Computed values

* monoclinic Ba₂Fe₃F₁₀ (P2₁/c): r2SCAN+U cell volume V 853.2 Å³, number of formula units Z 4
* tetragonal YNi₂GeSb (I4mm): PET-OMat-S (machine-learned potential) conventional cell volume 179.1 Å³, number of formula units Z 2, volume per atom 17.91 Å³